r²SCAN predicts that KPdU2S4 (Cmcm) has a Pd atomic magnetic moment μ(Pd) of -0.10 μB and a U atomic magnetic moment μ(U) of 2.27 μB.
r²SCAN gives LiBaMnH6 (P-6m2) a Mn atomic magnetic moment μ(Mn) of 2.31 μB and a H atomic magnetic moment μ(H) of -0.03 μB.
r2SCAN+U gives K2InMoF6 (Pmmn) a Mo atomic magnetic moment μ(Mo) of 1.69 μB.
r²SCAN predicts that L12 Ni3Cu has a Ni atomic magnetic moment μ(Ni) of 0.62 μB.
r2SCAN+rVV10 gives Cs2Pt3US6 (Fmmm) a U atomic magnetic moment μ(U) of 1.83 μB.
r²SCAN gives MoNi14Pt (Amm2) a Mo atomic magnetic moment μ(Mo) of -0.08 μB and a Pt atomic magnetic moment μ(Pt) of 0.13 μB.
r²SCAN predicts that LaCrFeC2 (I-4m2) has a La atomic magnetic moment μ(La) of -0.10 μB, a Cr atomic magnetic moment μ(Cr) of 1.27 μB, a Fe atomic magnetic moment μ(Fe) of 1.56 μB and a C atomic magnetic moment μ(C) of -0.11 μB.
r2SCAN+rVV10 predicts that C24H36CoN2O8 (P1) has a Co atomic magnetic moment μ(Co) of 2.53 μB.
r2SCAN+U predicts that ZnNi2O4 (I4_1/amd) has a Ni atomic magnetic moment μ(Ni) of 0.99 μB.
r2SCAN+rVV10 gives Ni2FeSe3 (P2_1/m) a Fe atomic magnetic moment μ(Fe) of 3.12 μB.
r2SCAN+U predicts that Ag2MnPuO6 (P-1) has an Ag atomic magnetic moment μ(Ag) of -0.06 μB, a Mn atomic magnetic moment μ(Mn) of 3.26 μB and a Pu atomic magnetic moment μ(Pu) of 1.79 μB.
r²SCAN predicts that CePd2Zn3 (P6/mmm) has a Ce atomic magnetic moment μ(Ce) of 1.01 μB and a Pd atomic magnetic moment μ(Pd) of 0.03 μB.